an optimally tuned hybrid (PBE-based) run on MgCdZn2Se4 (I-42m) finished: tuned short-range exact-exchange admixture = 36.0 %, Wannier spread Ω of the orbital used for tuning = 2.77 Å²
an optimally tuned hybrid (PBE-based) run on CuMgInTe3 (C2221) finished: tuned short-range exact-exchange admixture = 34.3 %, Wannier spread Ω of the orbital used for tuning = 7.37 Å²
an optimally tuned hybrid (PBE-based) run on KNbF6 (P42/mcm) finished: tuned short-range exact-exchange admixture = 42.5 %, Wannier spread Ω of the orbital used for tuning = 3.02 Å²